Simulation summary

A Zn monovacancy in ZnMgSe₂ (Cm, no. 8) (2a site, fractional coordinates 0.75, 0, 0.25, growth limit where the defect forms most readily) was studied in r2SCAN+rVV10 with HSE06 band edges, where its formation energy in the +2 charge state with the Fermi level at the valence band maximum equals 1.54 eV, its formation energy in the 0 charge state with the Fermi level at the valence band maximum equals 2.69 eV, its formation energy in the -1 charge state with the Fermi level at the valence band maximum equals 3.00 eV and its formation energy in the -2 charge state with the Fermi level at the valence band maximum equals 4.61 eV.

N on Se's site in Si2Se3S (Cm) (site 2a at 0.37 0 0.09, in the growth that favours it most) was studied in r2SCAN+rVV10 with HSE06 band edges (remark: further charges may be stable), where its formation energy in the 0 charge state with the Fermi level at the valence band maximum equals 2.42 eV and its formation energy in the -1 charge state with the Fermi level at the valence band maximum equals 3.72 eV.

Sr vacancy in SrCu2GeSe4 (Ama2) (in the growth that favours it most) was studied in r2SCAN with HSE06 band edges (remark: further charges may be stable), where its formation energy in the -1 charge state with the Fermi level at the valence band maximum equals 2.23 eV and its formation energy in the -2 charge state with the Fermi level at the valence band maximum equals 2.47 eV.

Within r2SCAN with HSE06 band edges, a Ba monovacancy in barium orthogermanate (Ba₂GeO₄) (P2₁/c, no. 14) (lattice site 4e (0.32, 0.66, 0.58), growth environment where the defect forms most readily) is found to have a formation energy in the +1 charge state with the Fermi level at the valence band maximum of 3.21 eV, a formation energy in the 0 charge state with the Fermi level at the valence band maximum of 3.52 eV, a formation energy in the -1 charge state with the Fermi level at the valence band maximum of 4.22 eV and a formation energy in the -2 charge state with the Fermi level at the valence band maximum of 5.84 eV.

A Sn monovacancy in SnTiO₄ (I4₁md, no. 109) (at the chemical potential limit most favorable to the defect) was studied in r2SCAN with HSE06 band edges (remark: further charges may be stable), where its formation energy in the +1 charge state with the Fermi level at the valence band maximum equals 5.09 eV, its formation energy in the 0 charge state with the Fermi level at the valence band maximum equals 6.46 eV, its formation energy in the -1 charge state with the Fermi level at the valence band maximum equals 7.73 eV, its formation energy in the -2 charge state with the Fermi level at the valence band maximum equals 9.52 eV and its formation energy in the -4 charge state with the Fermi level at the valence band maximum equals 11.40 eV.

Within r2SCAN with HSE06 band edges, an O monovacancy in bismuth scandate (BiScO₃) (R3c, no. 161) (at the chemical potential limit most favorable to the defect) (remark: further charges may be stable) is found to have a formation energy in the +2 charge state with the Fermi level at the valence band maximum of -2.62 eV, a formation energy in the +1 charge state with the Fermi level at the valence band maximum of 0.14 eV, a formation energy in the 0 charge state with the Fermi level at the valence band maximum of 2.62 eV, a formation energy in the -1 charge state with the Fermi level at the valence band maximum of 6.18 eV and a formation energy in the -2 charge state with the Fermi level at the valence band maximum of 9.19 eV.

H at an interstitial site in InCd₂AgS₄ (I-42m, no. 121) (at the chemical potential limit most favorable to the defect) was studied in r2SCAN+rVV10 with HSE06 band edges (remark: further charges may be stable), where its formation energy in the +1 charge state with the Fermi level at the valence band maximum equals 0.19 eV and its formation energy in the -1 charge state with the Fermi level at the valence band maximum equals 3.60 eV.

Within r2SCAN+rVV10 with HSE06 band edges, In substituting for Cd in Ga₄CdSb₄Se (R3m, no. 160) (at the chemical potential limit most favorable to the defect) is found to have a formation energy in the +1 charge state with the Fermi level at the valence band maximum of -0.01 eV, a formation energy in the 0 charge state with the Fermi level at the valence band maximum of 0.78 eV and a formation energy in the -1 charge state with the Fermi level at the valence band maximum of 1.83 eV.

Si substituting for Ga in Cr₂GaRbO₈ (C2/m, no. 12) (equilibrated with the crystal's decomposition phases) was studied in r2SCAN with HSE06 band edges (remark: further charges may be stable), where its formation energy in the +1 charge state with the Fermi level at the valence band maximum equals -1.11 eV and its formation energy in the 0 charge state with the Fermi level at the valence band maximum equals 1.41 eV.

Sn substituting for Bi in BiAg₂SbSe₄ (Imma, no. 74) (at the chemical potential limit most favorable to the defect) was studied in r2SCAN with HSE06 band edges, where its formation energy in the -1 charge state with the Fermi level at the valence band maximum equals 0.60 eV.

Within r2SCAN+rVV10 with HSE06 band edges, N substituting for Se in 2H-molybdenum diselenide (at the chemical potential limit most favorable to the defect) is found to have a formation energy in the 0 charge state with the Fermi level at the valence band maximum of 1.59 eV and a formation energy in the -1 charge state with the Fermi level at the valence band maximum of 1.86 eV.

S on the As site in In₄CdAs₄S (R3m, no. 160) (3a site, fractional coordinates 0, 0, 0.95, growth limit where the defect forms most readily) was studied in r2SCAN+rVV10 with HSE06 band edges (remark: Its formation energy is below zero at every Fermi level, so either the crystal takes up this defect in bulk, or a competing phase that would limit it isn't listed), where its formation energy in the +1 charge state with the Fermi level at the valence band maximum equals -0.57 eV and its formation energy in the 0 charge state with the Fermi level at the valence band maximum equals -0.11 eV.

F on S's site in BaZnSnS4 (Fdd2) (site 16b at 0.13 0.46 0.88, in the growth that favours it most) was studied in r2SCAN+rVV10 with HSE06 band edges, where its formation energy in the +1 charge state with the Fermi level at the valence band maximum equals -0.03 eV, its formation energy in the 0 charge state with the Fermi level at the valence band maximum equals 2.12 eV and its formation energy in the -1 charge state with the Fermi level at the valence band maximum equals 3.98 eV.

Within r2SCAN with HSE06 band edges, Sm substituting for Hg in CdHgMg₂S₄ (I-42m, no. 121) (at the chemical potential limit most favorable to the defect) is found to have a formation energy in the +1 charge state with the Fermi level at the valence band maximum of -0.39 eV, a formation energy in the 0 charge state with the Fermi level at the valence band maximum of 2.15 eV and a formation energy in the -1 charge state with the Fermi level at the valence band maximum of 4.80 eV.

Within r2SCAN with HSE06 band edges, a Sb monovacancy in SbO₂F (Cc, no. 9) (equilibrated with the crystal's decomposition phases) (remark: further charges may be stable) is found to have a formation energy in the 0 charge state with the Fermi level at the valence band maximum of 5.66 eV, a formation energy in the -1 charge state with the Fermi level at the valence band maximum of 8.20 eV, a formation energy in the -2 charge state with the Fermi level at the valence band maximum of 11.46 eV and a formation energy in the -3 charge state with the Fermi level at the valence band maximum of 14.44 eV.

Within r2SCAN with HSE06 band edges, Al substituting for Hf in Hf₂CN₄ (P-3m1, no. 164) (equilibrated with the crystal's decomposition phases) is found to have a formation energy in the +1 charge state with the Fermi level at the valence band maximum of 2.62 eV, a formation energy in the 0 charge state with the Fermi level at the valence band maximum of 2.77 eV and a formation energy in the -1 charge state with the Fermi level at the valence band maximum of 3.13 eV.

Within r2SCAN with HSE06 band edges, La substituting for Nd in neodymium iodate (Nd(IO₃)₃) (P2₁/c, no. 14) (equilibrated with the crystal's decomposition phases) (remark: further charges may be stable) is found to have a formation energy in the 0 charge state with the Fermi level at the valence band maximum of -0.01 eV.

Mg on Ga's site in CuAu-I ordered InGaAs2 (P-4m2) (in the growth that favours it most) was studied in r2SCAN+rVV10 with HSE06 band edges, where its formation energy in the 0 charge state with the Fermi level at the valence band maximum equals 0.66 eV and its formation energy in the -1 charge state with the Fermi level at the valence band maximum equals 0.68 eV.

Within r2SCAN with HSE06 band edges, P substituting for Si in orthorhombic magnesium silicon nitride (at the chemical potential limit most favorable to the defect) is found to have a formation energy in the +1 charge state with the Fermi level at the valence band maximum of -2.63 eV and a formation energy in the -1 charge state with the Fermi level at the valence band maximum of 7.34 eV.

Ni substituting for Zr in 1T-zirconium disulfide (P-3m1, no. 164) (at the chemical potential limit most favorable to the defect) was studied in r2SCAN+rVV10 with HSE06 band edges (remark: further charges may be stable), where its formation energy in the 0 charge state with the Fermi level at the valence band maximum equals 1.94 eV, its formation energy in the -1 charge state with the Fermi level at the valence band maximum equals 2.73 eV and its formation energy in the -2 charge state with the Fermi level at the valence band maximum equals 3.81 eV.

The Pd self-interstitial in palladium sulfate (PdSO₄) (C2/c, no. 15) (at the chemical potential limit most favorable to the defect) was studied in r2SCAN with HSE06 band edges, where its formation energy in the +1 charge state with the Fermi level at the valence band maximum equals 0.26 eV, its formation energy in the 0 charge state with the Fermi level at the valence band maximum equals 2.10 eV and its formation energy in the -1 charge state with the Fermi level at the valence band maximum equals 4.42 eV.

Within r2SCAN with HSE06 band edges, Li substituting for Zn in Ga₂ZnSiAs₄ (I-42m, no. 121) (at the chemical potential limit most favorable to the defect) is found to have a formation energy in the 0 charge state with the Fermi level at the valence band maximum of 0.91 eV and a formation energy in the -1 charge state with the Fermi level at the valence band maximum of 0.94 eV.

F substituting for S in CuAu-type copper indium sulfide (at the chemical potential limit most favorable to the defect) was studied in r2SCAN with HSE06 band edges (remark: further charges may be stable), where its formation energy in the +1 charge state with the Fermi level at the valence band maximum equals 0.31 eV and its formation energy in the -1 charge state with the Fermi level at the valence band maximum equals 2.43 eV.

Interstitial Si in Cu2SiS3 (Cmc21) (in the growth that favours it most) was studied in r2SCAN with HSE06 band edges, where its formation energy in the +2 charge state with the Fermi level at the valence band maximum equals 2.37 eV, its formation energy in the +1 charge state with the Fermi level at the valence band maximum equals 3.33 eV, its formation energy in the 0 charge state with the Fermi level at the valence band maximum equals 3.36 eV, its formation energy in the -1 charge state with the Fermi level at the valence band maximum equals 4.69 eV and its formation energy in the -2 charge state with the Fermi level at the valence band maximum equals 6.45 eV.

Within r2SCAN+rVV10 with HSE06 band edges, Nb on Hf's site in KAgHfTe2Se (P21/m) (in the growth that favours it most) is found to have a formation energy in the +1 charge state with the Fermi level at the valence band maximum of 0.69 eV, a formation energy in the 0 charge state with the Fermi level at the valence band maximum of 0.49 eV, a formation energy in the -1 charge state with the Fermi level at the valence band maximum of 1.03 eV and a formation energy in the -2 charge state with the Fermi level at the valence band maximum of 2.02 eV.

Se vacancy in PbSe (Cmcm) (in the growth that favours it most) was studied in r2SCAN+rVV10 with HSE06 band edges (remark: further charges may be stable), where its formation energy in the +2 charge state with the Fermi level at the valence band maximum equals -0.67 eV, its formation energy in the +1 charge state with the Fermi level at the valence band maximum equals 0.19 eV and its formation energy in the 0 charge state with the Fermi level at the valence band maximum equals 1.03 eV.

Within r2SCAN with HSE06 band edges, N on O's site in Pb2O3 (P21/c) (site 4e at 0.06 0.07 0.36, in equilibrium with the phases into which the crystal would decompose) (remark: further charges may be stable) is found to have a formation energy in the +1 charge state with the Fermi level at the valence band maximum of 4.24 eV and a formation energy in the -1 charge state with the Fermi level at the valence band maximum of 5.80 eV.

P on the Si site in defect zinc-blende Si₃P₄ (at the chemical potential limit most favorable to the defect) was studied in r2SCAN with HSE06 band edges (remark: further charges may be stable), where its formation energy in the +1 charge state with the Fermi level at the valence band maximum equals 0.18 eV and its formation energy in the 0 charge state with the Fermi level at the valence band maximum equals 1.16 eV.

Ti on the Sn site in Sn₇TiO₁₆ (Immm, no. 71) (4i site at (0, 0, 0.25), under the growth conditions most favorable for the defect) was studied in r2SCAN with HSE06 band edges, where its formation energy in the 0 charge state with the Fermi level at the valence band maximum equals 0.20 eV and its formation energy in the -1 charge state with the Fermi level at the valence band maximum equals 3.94 eV.

Zr substituting for Dy in Bi₂DyO₄I (P4/mmm, no. 123) (at the chemical potential limit most favorable to the defect) was studied in r2SCAN with HSE06 band edges, where its formation energy in the +1 charge state with the Fermi level at the valence band maximum equals -1.19 eV and its formation energy in the 0 charge state with the Fermi level at the valence band maximum equals 0.98 eV.

Within r2SCAN with HSE06 band edges, Li on Sr's site in SrAgP (P63/mmc) (in the growth that favours it most) is found to have a formation energy in the 0 charge state with the Fermi level at the valence band maximum of 0.62 eV and a formation energy in the -1 charge state with the Fermi level at the valence band maximum of 0.63 eV.

B on Zr's site in ZrO2 (Pca21) (in the growth that favours it most) was studied in r2SCAN with HSE06 band edges, where its formation energy in the +1 charge state with the Fermi level at the valence band maximum equals 1.97 eV and its formation energy in the -1 charge state with the Fermi level at the valence band maximum equals 4.30 eV.